First-principles data

| crystal | symmetry | theory | result |
|---|---|---|---|
| Sc₂Au₂Zn₁₅ | R3̄m, No. 166 | DFT-r2SCAN | imaginary part of the dielectric constant due to interband transitions at 0.5 eV 139; imaginary part of the dielectric constant due to interband transitions at 0.75 eV 64; imaginary part of the dielectric constant due to interband transitions at 1 eV 42; imaginary part of the dielectric constant due to interband transitions at 1.25 eV 29; imaginary part of the dielectric constant due to interband transitions at 1.5 eV 20; imaginary part of the dielectric constant due to interband transitions at 2 eV 20 |
| Sr₂P | R3̄m, No. 166 | r²SCAN+rVV10 | imaginary part of the dielectric constant due to interband transitions at 3 eV 4.9; imaginary part of the dielectric constant due to interband transitions at 5 eV 3.5 |
| YPdSn | P6̄2m, No. 189 | DFT-r2SCAN | imaginary part of the dielectric constant due to interband transitions at 3 eV 17; imaginary part of the dielectric constant due to interband transitions at 5 eV 7.2 |
| Sc₂HfRu₃ | P4/mmm, No. 123 | DFT-r2SCAN | imaginary part of the dielectric constant due to interband transitions at 0.5 eV 32; imaginary part of the dielectric constant due to interband transitions at 0.75 eV 11; imaginary part of the dielectric constant due to interband transitions at 1 eV 3.9; imaginary part of the dielectric constant due to interband transitions at 1.25 eV 2.9; imaginary part of the dielectric constant due to interband transitions at 1.5 eV 9.1; imaginary part of the dielectric constant due to interband transitions at 2 eV 15 |